formula & symmetry & functional & result \\
\hline
Ba$_{2}$EuI$_{4}$Cl$_{2}$ & C2/c, #15 & DFT-PBE & unit cell volume 1921 Å³; number of formula units Z 4 \\
WMo$_{2}$Ru$_{2}$ & Fmm2, #42 & SOGGA11 & unit cell volume (Z = 4) 305.9 Å³; volume per atom 15.30 Å³ \\
PtNiAl$_{2}$ & Fm$\bar{3}$m, #225 & r²SCAN+rVV10 & unit cell volume (16 atoms) 209.1 Å³ \\
LaZrB$_{4}$ & P6/mmm, #191 & DFT (LDA) & unit cell volume (6 atoms) 68.35 Å³ \\
Ge3Si5 & Cm & GFN1-xTB (tight binding) & unit cell volume 364.3 Å³; number of formula units Z 2 \\
YAlN$_{2}$ & Pnma, #62 & DFT-r2SCAN & unit cell volume (Z = 4) 192.3 Å³ \\
RbSbO$_{3}$ & Fd$\bar{3}$m, #227 & DFT-r2SCAN & unit cell volume 1202 Å³; number of formula units Z 16 \\
AlOCl & Pmmn, #59 & optB86b-vdW & unit cell volume (Z = 2) 89.82 Å³ \\
hexagonal CdTe & - & PET-MAD-S 1.6 (machine-learned potential) & unit cell volume 140.9 Å³; number of formula units Z 2; volume per atom 35.23 Å³ \\
ordered Cd$_{0.5}$Hg$_{0.5}$S$_{0.5}$Se$_{0.5}$ & R3m, #160 & DFT (LDA) & unit cell volume (hexagonal axes) 311.0 Å³; number of atoms in the cell 12 \\
PtPdFe$_{3}$ & I4mm, #107 & DFT-PBEsol & unit cell volume (10 atoms) 128.1 Å³ \\
VCr$_{2}$C$_{2}$ & Cmcm, #63 & DFT-r2SCAN & unit cell volume (20 atoms) 192.4 Å³ \\
Na$_{3}$TeF & Pm$\bar{3}$m, #221 & DFT-r2SCAN & unit cell volume 101.6 Å³; number of formula units Z 1 \\
Cs$_{2}$S & Fm$\bar{3}$m, #225 & DFT-HSE06 & unit cell volume 545.4 Å³; number of formula units Z 4 \\
Ba₂ScAlSe₅ & Cmc2₁, #36 & r²SCAN+rVV10 & unit cell volume (36 atoms) 1005 Å³; volume per atom 27.93 Å³ \\
Zr3Nb2Sn2Si & Ima2 & DFT-r2SCAN & unit cell volume 636.8 Å³; number of atoms in the cell 32; volume per atom 19.90 Å³ \\